Simulation summary

We ran rVV10 on LiTcCl₆ (space group C2/m, No. 12) and found that its unit cell volume (16 atoms) is 356.0 Å³.
When LuCu₄Al₈ (space group I4/mmm, No. 139) is calculated with PET-MAD-S 1.6 (machine-learned potential), the unit cell volume (26 atoms) is 382.1 Å³ and the volume per atom is 14.70 Å³.
We ran r2SCAN on Li₂Be₃GeN₄ (space group P3̄m1, No. 164) and found that its unit cell volume is 170.4 Å³, its number of formula units Z is 2 and its volume per atom is 8.520 Å³.
When NaPbF3 (space group R3c) is calculated with r2SCAN, the unit cell volume (hexagonal axes, 30 atoms) is 474.0 Å³.